First-principles data

According to r²SCAN+rVV10, CoPtCu6 [P-6m2] (on the lattice of CoPtNi6) has a net spin moment of 0.21 μ_B/atom.

At the r2SCAN level, the barium iridium oxide Ba3Ir2O9 [R-3c, #167] shows a net spin moment of 0.00 μ_B/atom.

According to HSE06, CuAgMnSnSe4 [I-4, #82] has a net spin moment of 0.62 μ_B/atom.

At the HSE06 level, Cu2Al2Se3S [C2, #5] shows a net spin moment of 0.00 μ_B/atom.

At the r²SCAN+U level, warwickite-type MgFeO(BO3) shows a net spin moment of 0.00 μ_B/atom.

At the r2SCAN level, the Y-Ga compound Y3Ga [I-4, #82] shows a net spin moment of 0.52 μ_B/atom.

At the HSE06 level, BaPbTi2O6 [P4mm] shows a net spin moment of 0.00 μ_B/atom.

At the HSE06 level, CrSeBr [C2/m, #12] (uud state) shows a net spin moment of 0.33 μ_B/atom.

At the LDA level, MoGaOI4 [C2, #5] shows a net spin moment of 0.13 μ_B/atom.

At the r²SCAN+U+rVV10 level, LiMnH4P4O14 [P-1, #2] shows a net spin moment of 0.00 μ_B/atom.

According to r2SCAN, the lithium gadolinium sulfide LiGdS2 [R-3m, #166] has a net spin moment of 0.00 μ_B/atom.

According to r2SCAN, the Ti-Fe-Au compound TiFe4Au [F-43m, #216] has a net spin moment of 1.47 μ_B/atom.

At the PBEsol level, GdYO2F2 [C2/m] shows a net spin moment of 1.17 μ_B/atom.

According to LDA+SOC, the bismuth ruthenium scandium oxide Bi2RuScO6 [P4/mmm, #123] has a net spin moment of 0.01 μ_B/atom.

At the HSE06 level, the strontium lanthanum oxide SrLa2O4 [Pnma, #62] shows a net spin moment of 0.00 μ_B/atom.

According to r²SCAN+U, the potassium lead uranium chloride KPb2UCl8 [P2/m, #10] has a net spin moment of 0.25 μ_B/atom.

According to r²SCAN+rVV10, Ta2Cu [I4/mcm] has a net spin moment of 0.00 μ_B/atom.

According to r2SCAN, EuZn2Si2 [I4/mmm] has a net spin moment of 1.39 μ_B/atom.

At the r2SCAN level, the silver zirconium telluride Ag2ZrTe3 [C2/m, #12] shows a net spin moment of 0.00 μ_B/atom.

At the r²SCAN+U level, the cesium uranium fluoride Cs2UF6 [Immm, #71] shows a net spin moment of 0.22 μ_B/atom.

According to HSE06, Ca7Sb8O27 [R3m, #160] has a net spin moment of 0.00 μ_B/atom.

According to r2SCAN, the Y-Zn-Ga compound Y2Zn15Ga2 [R-3m, #166] has a net spin moment of 0.00 μ_B/atom.

At the r²SCAN+D4 level, D03 Fe3Ga shows a net spin moment of 1.90 μ_B/atom.

At the r²SCAN+rVV10 level, β-GaSe shows a net spin moment of 0.00 μ_B/atom.